Calculated properties

[r²SCAN+D3(BJ)] monoclinic PdPtSe4 in C2/m, +1.5% biaxial strain parallel to (100), zero out-of-plane strain: lowest zone-center optical phonon frequency (negative if imaginary) = 88.51 cm-1
[DFT (LDA)] Ag2CdPbTe4 in I-42m: lowest zone-center optical phonon frequency (negative if imaginary) = 29.12 cm-1
[DFT-r2SCAN] Cr3Ni2 in P4/mmm (remark: doubtful): lowest zone-center optical phonon frequency (negative if imaginary) = 88.65 cm-1
[DFT-PBEsol] Ag2InGaO4 in P-6m2: lowest zone-center optical phonon frequency (negative if imaginary) = 17.68 cm-1, isotropic average of the lattice thermal conductivity tensor at 300 K = 11.76 W m⁻¹ K⁻¹, lattice thermal conductivity κ⊥ (normal to c) at 300 K = 10.18 W m⁻¹ K⁻¹, orientation-averaged phonon thermal conductivity at 300 K for isotopically pure material = 11.83 W m⁻¹ K⁻¹
[HISS] orthorhombic Au4PtBa in Cmmm: lowest zone-center optical phonon frequency (negative if imaginary) = 43.10 cm-1
[DFT-r2SCAN] ilmenite TiNiO3, uniaxially strained by +4.5% along [1-100], zero transverse strain (remark: not the ground state): lowest zone-center optical phonon frequency (negative if imaginary) = 177.2 cm-1
[DFT-PBEsol] triclinic V2Mg2O7 in P-1, ε_[100] = +0.8%, uniaxial: lowest zone-center optical phonon frequency (negative if imaginary) = 65.76 cm-1, average ε∞ = 4.056, mean long-wavelength refractive index = 2.014
[DFT-PBEsol] tetragonal LaOBr in P4/nmm, 1.5 GPa: lowest zone-center optical phonon frequency (negative if imaginary) = 98.25 cm-1
[PET-MAD-S 1.6 (machine-learned potential)] monoclinic Cu5Pd4 in C2/m: lowest zone-center optical phonon frequency (negative if imaginary) = 73.25 cm-1
[DFT-r2SCAN] orthorhombic ordered In0.8Ga0.2Sb in Imm2, (001)-plane biaxial strain: -1.2%: lowest zone-center optical phonon frequency (negative if imaginary) = 36.46 cm-1
[DFT-r2SCAN] ZrAgAu4 in F-43m, on the lattice of ZrAgCu4: lowest zone-center optical phonon frequency (negative if imaginary) = -78.33 cm-1
[PET-MAD-S 1.6 (machine-learned potential)] BaSr3AsGe3 in Pmm2: lowest zone-center optical phonon frequency (negative if imaginary) = 47.47 cm-1